Formula, Symmetry, Functional, Elastic stiffness C44 [GPa], Elastic stiffness C55 [GPa], Elastic stiffness C66 [GPa], Elastic stiffness C15 [GPa], Elastic stiffness C25 [GPa], Elastic stiffness C35 [GPa]
Ir5Mn, P2/m, r²SCAN, 179, 156, 208, -41.0, 34.7, -10.3